Computed values

rhombohedral BaMg6O(AsO4)4 (space group #166) was studied in r2SCAN meta-GGA, where its magnetic moment equals 0.00 μB/formula unit. tetragonal Si3As4 (space group #121) was studied in r2SCAN+rVV10, where its magnetic moment equals 0.00 μB/formula unit.